compound, symmetry, method, remark, result
TiSeS4, P2/m, PET-OMAD-S+D3(BJ) (machine-learned potential), doubtful: it relaxed to a cell whose proportions differ from the given one's by over 8%, volume of the conventional unit cell (Z = 1) 109.4 Å³
tetragonal Li3MgGa4, #115, DFT-PBEsol, -, volume of the unit cell (Z = 1) 128.9 Å³; volume per atom 16.11 Å³
monoclinic Nb2Te2S, #11, r2SCAN+rVV10, -, conventional cell volume 254.3 Å³; number of atoms in the cell 10
trigonal Al2AsSb, #156, DFT (LDA), -, unit cell volume 101.1 Å³; number of formula units Z 1
tetragonal CsAgCl2, #140, r2SCAN+rVV10, -, cell volume (Z = 4) 512.5 Å³; volume per atom 32.03 Å³
TlSe-type InTlTe2, -, SevenNet-0 (machine-learned potential), doubtful: it relaxed to a cell whose proportions differ from the given one's by over 8%, volume of the conventional unit cell 489.2 Å³; number of formula units Z 4
tetragonal BaAu2Ge2, #139, DFT-r2SCAN, -, volume of the conventional unit cell 228.5 Å³; number of formula units Z 2
monoclinic Sr2Sc2O5, #12, DFT-r2SCAN, -, cell volume V (Z = 2) 265.5 Å³; volume per atom 14.75 Å³